Simulation summary

When C_N (next to 3 Ga and 1 In) in As2Ga3InN2 [R3m] (1-in-8 replacement) is calculated with GGA-PBEsol, the computed HOMO-LUMO gap is 0.000 eV.
When a Zr0.9Be0.1O1.9/4H-SiC stack is calculated with r²SCAN with hybrid band edges (remark: a learned potential made the glass; this method failed a lab check: barrier for electrons), the conduction band offset (CBO, Zr0.9Be0.1O1.9 minus 4H-SiC) is 0.379 eV.